Crystal	Space group	System	Theory	Remark	Result
Hf2Co2Au	P4/mbm	(100) surface, 6.9 Å film	HSE03	doubtful	DOS near EF (about ±0.2 eV) 0.841 states/eV per atom
CrNbO3	R-3c	-	SCAN	-	DOS near EF (about ±0.2 eV) 0.445 states/eV per atom; spin polarization P close to the Fermi level 97.16 %; maximum site-projected spin moment 3.661 μB
Sr3Mg2Zn7	C2/m	(100) surface plane, film thickness 14.0 Å	r²SCAN+SOC	-	DOS near EF (about ±0.2 eV) 0.552 states/eV per atom
VFeF6	R-3	+2% biaxial strain in (0001), no Poisson relaxation	MS-PBEl	-	DOS near EF (about ±0.2 eV) 0.610 states/eV per atom; spin polarization P close to the Fermi level -100 %; maximum site-projected spin moment 4.075 μB
Nb6Sn2As	P-62m	-	r²SCAN	-	DOS near EF (about ±0.2 eV) 0.845 states/eV per atom
CrRu2Ga	Fm-3m	-	r²SCAN+SOC	-	DOS near EF (about ±0.2 eV) 1.119 states/eV per atom; maximum site-projected spin moment 2.052 μB; largest absolute orbital contribution to an atom's magnetic moment 0.030 μB
ordered PtTa0.75Nb0.25	I4/mmm	cell parameters taken from Pt4NbV3	r²SCAN+D3(BJ)	-	DOS near EF (about ±0.2 eV) 0.450 states/eV per atom
FeRuPt4Ni4	P4mm	+0.75% biaxial strain in the (110) plane	PBEsol	-	DOS near EF (about ±0.2 eV) 1.379 states/eV per atom; spin polarization P close to the Fermi level -37.82 %; maximum site-projected spin moment 2.812 μB; E(ε) − E(0) 1.463 meV per atom; mean in-plane normal stress in the tension-positive convention 2.458 GPa
La2TiN2Te2	I4/mmm	cell parameters taken from La2TiN2Se2	LDA	-	DOS near EF (about ±0.2 eV) 0.081 states/eV per atom
Zr3O	P6322	at 5 GPa	PBEsol	-	DOS near EF (about ±0.2 eV) 0.663 states/eV per atom
Ba3NaMg4	P4/mmm	-	PBEsol	-	DOS near EF (about ±0.2 eV) 0.863 states/eV per atom
Pt2In	P6_3/mmc	cell parameters taken from Ni2In	OFR2	-	DOS near EF (about ±0.2 eV) 0.259 states/eV per atom